First-principles data

We ran DFT (r2SCAN) on KBS2 (space group R-3c) and found that its average phonon frequency of the K atoms is 103 cm-1, its average phonon frequency of the B atoms is 642 cm-1 and its average phonon frequency of the S atoms is 244 cm-1.